Computed values

With G0W0 from r2SCAN+U, we obtain for Cr3Mo2O12 (space group Cm) (start: r²SCAN+U) a CBM exchange splitting (G0W0, r²SCAN+U starting point) of 0.23 eV and a quasiparticle spin splitting of the VB edge in r²SCAN+U-based G_0W_0 of 1.54 eV.